## Cs$_{2}$RbHg$_{2}$F$_{7}$ (I4/mmm)
r2SCAN shifted to the HSE06 gap results
onset of direct absorption at 1 per μm: 4.81 eV
calculated onset above band gap: 1.74 eV
onset of direct absorption at 10 per μm: 5.20 eV
direct absorption at 589 nm: 0.00 per μm
efficiency of an ideal solar cell 0.5 μm thick by direct absorption: 0.0 %

## Sr$_{5}$Zn$_{4}$ (C2/m)
r²SCAN results
energy above hull: 29 meV/atom
cohesive energy: 1.80 eV/atom
density: 3.76 g/cm³

## ScNi$_{2}$RuB (P4/mmm), 99Ru nuclear gamma resonance (NGR) spectrum
r²SCAN results
isomer shift against Ru metal (Ru): -0.23 mm/s
quadrupole coupling (Ru): -0.73 mm/s
field gradient Vzz (Ru): -9.38 ×10²¹ V/m²
field gradient's asymmetry (Ru): 0.00

## Rb$_{3}$AcNp$_{2}$S$_{6}$ (C2/m)
r2SCAN+rVV10 results
nearest neighbours (Np–S): 2.85 Å
nearest neighbours (Ac–S): 2.98 Å
nearest neighbours (Rb–S): 3.29 Å